Simulation summary

FrCeCdSe3 (Cmcm) by r²SCAN+rVV10 -> unit-cell volume 806.9 Å³, number of formula units Z 4, volume per atom 33.62 Å³
InBiRbF6 (F-43m, #216) by r2SCAN -> unit-cell volume (Z = 4) 740.5 Å³